DFT results

formula	symmetry	theory	result
rock-salt EuSe	Fm-3m	DFT-PBE	cell volume (8 atoms) 228.0 Å³
CdZnS2	R3m	Stillinger-Weber (force field)	cell volume (hexagonal axes) 265.9 Å³; number of atoms in the cell 12
AgAsIn₂Se₂	I4̄m2, #119	DFT-r2SCAN	cell volume (Z = 2) 339.0 Å³
AlO	F-43m	DFT (LDA)	cell volume (8 atoms) 88.00 Å³
Ag₂AuTaTe₄	P4̄2m, #111	r2SCAN+rVV10	cell volume 250.2 Å³; number of formula units Z 1
SnGe4Te4Se	R3m	r2SCAN+rVV10	cell volume (hexagonal axes, 30 atoms) 817.5 Å³
MoTe₂	P2₁/m, #11	PBE+D3(BJ)	cell volume (12 atoms) 290.9 Å³
KTe₆Th₂	Amm2, #38	r2SCAN+rVV10	cell volume (18 atoms) 641.7 Å³; volume per atom 35.65 Å³
Hg₃Te₄Tl₂	C2/c, #15	HSEsol	cell volume 1144 Å³; number of formula units Z 4
PdTe₂	Pa3̄, #205	optB88-vdW	cell volume 301.4 Å³; number of atoms in the cell 12
Co₃O₈P₂	Cmce, #64	PET-OMat-S (machine-learned potential)	cell volume (52 atoms) 534.5 Å³; volume per atom 10.28 Å³
AgO₃P	R32, #155	DFT-PBE	cell volume (hexagonal axes, 45 atoms) 1898 Å³
L12 Al₃Yb	-	DFT-PBEsol	cell volume (Z = 1) 72.97 Å³
AgCl₄CuZn	Pc, #7	DFT-r2SCAN	cell volume 340.9 Å³; number of atoms in the cell 14; volume per atom 24.35 Å³
TaNbC2	Pm	DFT-r2SCAN	cell volume 134.4 Å³; number of atoms in the cell 12
Cd3HgSeS3	Amm2	DFT-PBEsol	cell volume 412.9 Å³; number of formula units Z 2
Al₂Co₃Tl	P4/mmm, #123	PET-OMat-S (machine-learned potential)	cell volume 79.48 Å³; number of formula units Z 1
As₃Ba₃Rh	F4̄3m, #216	DFT-r2SCAN	cell volume 3899 Å³; number of formula units Z 16; volume per atom 34.81 Å³
BiLa₃O₃	C2/m, #12	DFT-HSE06	cell volume (28 atoms) 626.7 Å³
KMgRbSnTe₄	P422, #89	DFT-HSE06	cell volume (Z = 2) 579.6 Å³; volume per atom 36.22 Å³
Ba₂F₁₄Sr₂Zn₃	P3, #143	DFT-PBEsol	cell volume (21 atoms) 299.0 Å³; volume per atom 14.24 Å³
ScTeY	P4/nmm, #129	TM	cell volume (6 atoms) 146.8 Å³
ordered Sn₀.₅Ge₀.₅ScSbS₄	C222, #21	DFT-PBEsol	cell volume 617.9 Å³; number of atoms in the cell 28
AlAs₃BiIn₃	Amm2, #38	PW91	cell volume (Z = 2) 491.5 Å³